DFT results

crystal	space group	theory	remark	average altermagnetic spin splitting (HSE06) [eV]
Ti<sub>2</sub>Br<sub>3</sub>F<sub>3</sub>	Amm2, #38	a test of r2SCAN+rVV10's magnetic order (no splitting calculated)	-	0.000
MnSeO<sub>3</sub>	Pnma, #62	a study of an altermagnet's splitting in HSE06 (with r2SCAN+rVV10's k-mesh correction)	from a coarse k-mesh	0.007
Cs2FeAuCl6	I4/mmm	a test of r2SCAN+U+rVV10's magnetic order (no splitting calculated)	-	0.000
CoFeF<sub>4</sub>	I4<sub>1</sub>md, #109	a study of an altermagnet's splitting in HSE06 (with r2SCAN+U's k-mesh correction)	from a coarse k-mesh	0.008
AgCuF<sub>4</sub>	P2<sub>1</sub>/c, #14	a test of r2SCAN's magnetic order (no splitting calculated)	-	0.000
Na<sub>3</sub>RuO<sub>4</sub>	C2/m, #12	a test of r2SCAN's magnetic order (no splitting calculated)	-	0.000
LiNi(SO<sub>4</sub>)F	P-1, #2	a test of r2SCAN+U's magnetic order (no splitting calculated)	-	0.000
NaMnS<sub>2</sub>	I-42d, #122	a study of an altermagnet's splitting in HSE06 (with r2SCAN's k-mesh correction)	from a coarse k-mesh	0.040
hexagonal CsCuCl<sub>3</sub>	P6<sub>1</sub>22, #178	a test of r2SCAN+rVV10's magnetic order (no splitting calculated)	-	0.000